First-principles data

When Ti6Ga2O (Fm-3m) is calculated with MACE-MPA-0 (machine-learned potential), the cell volume is 543.8 Å³ and the number of formula units Z is 4.

We ran r2SCAN+rVV10 on thorium pyrophosphate (ThP2O7) (C2/c) and found that its cell volume (40 atoms) is 705.2 Å³.

We ran DFT (PBE) on SrCrHO2 (P3121) and found that its cell volume (15 atoms) is 171.6 Å³ and its volume per atom is 11.44 Å³.

When C14 CaMg2 is calculated with DFT (r2SCAN), the cell volume is 339.4 Å³, the number of atoms in the cell is 12 and the volume per atom is 28.28 Å³.

We ran SOGGA11 on Na3In3Se4S2 (C2/m) and found that its cell volume (24 atoms) is 579.9 Å³ and its volume per atom is 24.16 Å³.

When Ba2LaNpO6 (P21/c) is calculated with DFT (r2SCAN), the cell volume is 349.6 Å³ and the number of formula units Z is 2.

When W2CuGaAl4 (P2221) is calculated with DFT (r2SCAN), the cell volume is 230.9 Å³ and the number of formula units Z is 2.

We ran MACE-MPA-0 (machine-learned potential) on sigma-Ta2Al (P42/mnm) and found that its cell volume (30 atoms) is 515.0 Å³.

We ran DFT (PBE) on In3Ag5O4 (C2/m) and found that its cell volume is 488.8 Å³ and its number of atoms in the cell is 24.

We ran r2SCAN+rVV10 on LaAcBr6 (P-6) and found that its cell volume is 257.0 Å³ and its number of atoms in the cell is 8.

We ran DFT (r2SCAN) on copper(II) selenide (CuSe) (P-6m2) and found that its cell volume (Z = 3) is 119.3 Å³ and its volume per atom is 19.89 Å³.

When OsBe2 (P63/mmc) is calculated with DFT (PBE), the cell volume (Z = 4) is 116.3 Å³.